First-principles data

Within r2SCAN, CrPt$_5$Sb (P4/mmm) is found to have an E$_{hull}$ of 0.0 meV per atom, an E$_{coh}$ per atom of 5.25 eV per atom, a Fermi-level density of states of 0.79 per eV per atom, a Sommerfeld constant without mass enhancement of 13.09 mJ/(mol K²), a ρ of 16.25 g/cm^3 and a heat of formation with spin-orbit effects included of -0.303 eV per atom.

Be5Fe (F-43m) (+3% uniaxial strain along [001], other dimensions held) was studied in PBEsol+DMFT, where its coefficient of the T-linear term in the electronic heat capacity equals 28.104 mJ/(mol K²).

Within r²SCAN+U, K2NiF4-type K$_2$FeF$_4$ is found to have a heat capacity at 50 K and constant volume of 48.3 J/(mol K), a heat capacity at 100 K and constant volume of 101.5 J/(mol K), a heat capacity at 200 K and constant volume of 144.2 J/(mol K), a heat capacity at 298 K and constant volume of 158.9 J/(mol K), a heat capacity at 600 K and constant volume of 170.1 J/(mol K) and a heat capacity at 1000 K and constant volume of 172.9 J/(mol K).

Within r2SCAN, Sc$_3$RhZn$_3$Ge$_2$ (P-62m) is found to have an E$_{hull}$ of 1 meV per atom, an E$_{coh}$ per atom of 4.05 eV per atom, a Fermi-level density of states of 0.47 per eV per atom, a Sommerfeld constant without mass enhancement of 9.99 mJ/(mol K²) and a ρ of 6.26 g/cm^3.

Within PBEsol+DMFT, a (010)-oriented surface of La$_3$FeAu (C2/m) (3.8 Å slab) is found to have a coefficient of the T-linear term in the electronic heat capacity of 9.810 mJ/(mol K²).

Within r²SCAN+rVV10, Ba$_2$ZrTe$_2$S$_2$ (I4/mmm) is found to have a heat capacity at 50 K and constant volume of 82.6 J/(mol K), a heat capacity at 100 K and constant volume of 130.9 J/(mol K), a heat capacity at 200 K and constant volume of 158.9 J/(mol K), a heat capacity at 298 K and constant volume of 167.3 J/(mol K), a heat capacity at 600 K and constant volume of 172.9 J/(mol K) and a heat capacity at 1000 K and constant volume of 173.6 J/(mol K).

ScRhIr$_6$ (Fm-3m) was studied in r2SCAN, where its E$_{hull}$ equals 17 meV per atom, its E$_{coh}$ per atom equals 6.90 eV per atom, its Fermi-level density of states equals 0.65 per eV per atom, its Sommerfeld constant without mass enhancement equals 12.24 mJ/(mol K²), its ρ equals 18.63 g/cm^3 and its heat of formation with spin-orbit effects included equals -0.371 eV per atom.

Within r2SCAN, BaCd$_4$Ge$_3$ (P4/mmm) (temperature: 850, phases: both) is found to have a melting enthalpy ΔH$_m$ at 850 K from first-principles molecular dynamics of 124.0 kJ/mol, a crystal-to-liquid volume change at 850 K from ab initio molecular dynamics of 6.8 %, a liquid density at 850 K from ab initio molecular dynamics of 6.05 g/cm^3, an atomic diffusivity D$_{avg}$ (melt, 850 K, AIMD) of 1.2 10⁻⁵ cm²/s, an AIMD DOS at E$_F$ of the melt at 850 K of 0.39 per eV and atom and an AIMD crystal volume at 850 K of 25.87 Å3/atom.